r2SCAN run on Ir2Na2PtS6 (space group C2/m, No. 12) finished: distance to the convex hull = 0.0 meV per atom, cohesive energy per atom = 4.38 eV atom⁻¹, calculated density = 6.32 g/cc, formation energy with SOC = -0.761 eV atom⁻¹
r2SCAN run on BC4CsN4 (space group I41/a, No. 88) finished: distance to the convex hull = 385 meV per atom, cohesive energy per atom = 5.69 eV atom⁻¹, calculated density = 2.01 g/cc [expt.: BC4CsN4 (phase not stated): density 2.013 g/cm³ (from X-ray cell)]